Simulation summary

Q: What does the study of adsorption in BEEF-vdW (on RPBE's structures) give for the EuGe2-type calcium disilicide(01-11) surface?
A: The spread of the adsorption energy of O over BEEF-vdW's ensemble is 0.42 eV, the spread of the adsorption energy of OOH over BEEF-vdW's ensemble is 0.48 eV and the spread of the adsorption energy of O less that of OOH over BEEF-vdW's ensemble is 0.27 eV.